Simulation summary

r²SCAN+rVV10 with HSE06 band edges gives AlF3(0001)/WSe2(0001), lattice match 2 a VBM of AlF3 relative to WSe2 of -8.35 eV and a CBM of AlF3 relative to WSe2 of 0.983 eV.

r²SCAN+rVV10 gives TiO2-ZrO2 glass (molar ratio 85:15) (remark: a learned potential made the glass) a high-frequency dielectric constant ε_∞ of 5.61 and a static dielectric constant of 32.3.

r²SCAN with HSE06 band edges predicts that an Ag_i center in silver scandium selenide (AgScSe2) in P-3m1, #164 (in the growth that favours it most) has a ΔH_f (E_F = E_VBM + E_g/2) of 1.06 eV.

LC-ωPBE predicts that magnesium beryllium zinc sulfide (MgBeZn2S4) in P3m1, #156 has a lowest zone-center optical phonon frequency (negative if imaginary) of 61.02 cm^-1.

DFT-r2SCAN gives lithium iron germanide (LiFe6Ge5) in R-3m, #166 a bare intraband plasma frequency ħω_p of 2.22 eV, a lowest principal unscreened plasma frequency of 1.76 eV, a first (lowest) plasmon energy of 18.31 eV, an absorptance averaged over the solar spectrum in the opaque limit of 45 %, a fraction of daylight transmitted by a 10-nm-thick film of 22 % and a width of the hyperbolic frequency range of 0.00 eV.

DFT-r2SCAN predicts that lanthanum titanium germanide (LaTiGe) in I4/mmm, #139 has a volume-normalised absorption cross-section of a small spherical particle in water over 400–700 nm of 14 μm²/μm³ and a volume-normalised absorption cross-section of a small spherical particle in water over 700–1350 nm of 5.1 μm²/μm³.

r²SCAN+rVV10 gives Rb2AuSbBr6 in P1 an avg. Bader vol. (Rb) of 30.4 Å^3, an avg. Bader vol. (Au) of 30.0 Å^3, an avg. Bader vol. (Sb) of 20.8 Å^3 and an avg. Bader vol. (Br) of 39.8 Å^3.

DFT-r2SCAN gives Pr4N2Se3 in C2/c, #15 (remark: 4f levels left out) a computed min. direct gap of 1.68 eV.

DFT-r2SCAN predicts that BeP2O6 in P21/c, #14 has a 11 component of the elastic stiffness tensor in Voigt notation of 67.5 GPa, a 12 component of the elastic stiffness tensor in Voigt notation of -8.0 GPa, a 13 component of the elastic stiffness tensor in Voigt notation of 26.2 GPa, a 22 component of the elastic stiffness tensor in Voigt notation of 166 GPa, a 23 component of the elastic stiffness tensor in Voigt notation of 24.5 GPa and a 33 component of the elastic stiffness tensor in Voigt notation of 215 GPa.

DFT-r2SCAN predicts that RhPt5Zn6 intermetallic in P2/m, #10 has a V/N of 14.0 Å³ per atom.

DFT-r2SCAN gives SrZnIn2 intermetallic in Cmcm, #63 a 11 component of the elastic stiffness tensor in Voigt notation of 59.6 GPa, a 12 component of the elastic stiffness tensor in Voigt notation of 36.1 GPa, a 13 component of the elastic stiffness tensor in Voigt notation of 21.1 GPa, a 22 component of the elastic stiffness tensor in Voigt notation of 91.3 GPa, a 23 component of the elastic stiffness tensor in Voigt notation of 26.7 GPa and a 33 component of the elastic stiffness tensor in Voigt notation of 89.9 GPa.

DFT-r2SCAN predicts that Mg2Pt3In intermetallic in P-3m1, #164 has a formation energy from the elements of -0.77 eV per atom.

DFT-r2SCAN predicts that TiMn4Co10Ga5 intermetallic in R-3m, #166 has a mean atoms-in-molecules (AIM) charge on Ti of 1.37 e, a mean atoms-in-molecules (AIM) charge on Mn of 0.54 e, a mean atoms-in-molecules (AIM) charge on Co of -0.43 e and a mean atoms-in-molecules (AIM) charge on Ga of 0.16 e.

DFT-HSE06 gives magnesium mercury nitride (Mg2HgN2) in C2/m, #12 a compression modulus of 84 GPa.

r²SCAN+rVV10 predicts that Si0.58Al0.24Zr0.18O0.88N0.67 glass (remark: a learned potential made the glass) has a density of 3.388 g/cc, a modulus of elasticity of 155.883 GPa, a mean cation coordination number of 4.393, an average bond length d_avg of 1.838 angstrom and a formation energy per atom of -2.254 eV per atom.

DFT-r2SCAN gives YZrIn2 in P4/mmm a maximum spin moment within an atomic sphere of 0.30 μB.

DFT-r2SCAN gives CaBr2O6 in P-3, #147 a computed min. direct gap of 5.29 eV.

DFT-r2SCAN gives WRe6Pt intermetallic in P-6m2, #187 a magnetic moment of 0.00 Bohr magnetons per atom.

DFT-PBEsol predicts that TiMnRu2 in P4/mmm has a lowest zone-center optical phonon frequency (negative if imaginary) of 143.4 cm^-1.

r²SCAN with HSE06 band edges predicts that TaB2 on GaAs(110) (remark: this method failed a lab check: a barrier's change between two contacts on one III–V crystal; this method failed a lab check: a barrier's change between two nitrides or other such compounds on Si or Ge) has a Schottky barrier height for electrons of 0.31 eV and a Schottky barrier height for holes of 0.92 eV.

r²SCAN+U gives europium manganese oxide (EuMnO3) in Pnma, #62 a Eu 5d PDOS at E_F (states/eV/Eu atom) of 0.027, a Eu 4f PDOS at E_F (states/eV/Eu atom) of 3.70, a Mn 3d PDOS at E_F (states/eV/Mn atom) of 0.26 and an O 2p PDOS at E_F (states/eV/O atom) of 0.15.

r²SCAN+rVV10 with HSE06 band edges predicts that Cmcm HfSi2(021) on P-62m CaAgP(10-10) (remark: this method failed a lab check: a barrier's change between two metals on one substrate) has a Schottky barrier height for electrons of -0.129 eV and a Schottky barrier height for holes of 0.271 eV.

In experiments on CdO (Fm-3m), the cohesive energy is 148 kcal/mol (six-coordinate structure). In experiments on CdO (monteponite, Fm-3m), the density is 8.238 g/cm³ (calculated from X-ray cell). DFT-r2SCAN predicts that cadmium oxide (CdO) in P42/mnm, #136 has a formation energy relative to the convex hull of 107 meV atom⁻¹, a cohesive energy of 3.10 eV per atom and a density of 6.28 g/cc.

r²SCAN+SOC gives magnesium lanthanum cadmium phosphide (Mg2LaCdP3) in P63/mmc, #194 a m_e* of 0.52 m_e.